DFT results

Cd3Ga3Bi3SeS2 in Cm by SevenNet-0 (machine-learned potential) => unit cell volume (24 atoms) 737.2 Å³
zinc-blende cadmium sulfide by PBEsol => unit cell volume 196.9 Å³, number of formula units Z 4
ScGaO3 in P63/mmc by r²SCAN => unit cell volume 109.9 Å³, number of atoms in the cell 10
AlGaAs2 in No. 31 by SevenNet-l3i5+D3(BJ) (machine-learned potential) => unit cell volume 183.5 Å³, number of formula units Z 2, volume per atom 22.94 Å³
LuY2La3Sb3As3 in No. 8 by r²SCAN+rVV10 => unit cell volume 697.5 Å³, number of atoms in the cell 24
Pd7Fe2 in No. 69 by r²SCAN => unit cell volume (Z = 4) 521.6 Å³
Al5P2Sb3 in No. 5 by vdW-DF-C09 => unit cell volume 517.1 Å³, number of formula units Z 2, volume per atom 25.86 Å³
Ir3ScC in No. 221 by GAM => unit cell volume (5 atoms) 68.74 Å³
W2MoSi6 in C222 by PBE => unit cell volume (Z = 2) 244.7 Å³
Mo2Al in I4/mmm by r²SCAN => unit cell volume (Z = 2) 92.64 Å³, volume per atom 15.44 Å³
NaMg2InSe3S in Cm by PET-OMAD-S (machine-learned potential) => unit cell volume (16 atoms) 433.6 Å³
Ni2PtRu3 in No. 156 by PBEsol => unit cell volume (6 atoms) 77.06 Å³
CdHgLi2Rb2S4 in No. 115 by r²SCAN+rVV10 => unit cell volume 237.7 Å³, number of formula units Z 1
VTiSi in No. 129 by HSE06 => unit cell volume (Z = 2) 85.04 Å³
Mg3CaBa4Ge4 in No. 6 by r²SCAN => unit cell volume 356.5 Å³, number of formula units Z 1
TbZnB5O10 in P21/c by r²SCAN => unit cell volume (Z = 4) 606.6 Å³, volume per atom 8.920 Å³